Computed values

When C₅H₁₁ClN₄O [P2₁, No. 4] is calculated with r2SCAN+rVV10, the unsigned quadrupole coupling constant (QCC) of Cl is 6.13 MHz and the highest Cl NQR frequency is 3.20 MHz.

We ran r2SCAN+rVV10 on BiInMg₃ [P-1, No. 2] and found that its unsigned quadrupole coupling constant (QCC) of Bi is 205 MHz and its highest Bi NQR frequency is 33.8 MHz.

We ran r2SCAN on Ir₆SrGe₃Si [P-6m2, No. 187] and found that its unsigned quadrupole coupling constant (QCC) of Ge is 32.6 MHz, its highest Ge NQR frequency is 5.17 MHz and its (V_xx − V_yy)/V_zz at the Si site is 0.00.

We ran r2SCAN+U+rVV10 on CrNH₃F₃ [Aem2, No. 39] and found that its unsigned quadrupole coupling constant (QCC) of N is 2.06 MHz and its highest N NQR frequency is 1.55 MHz.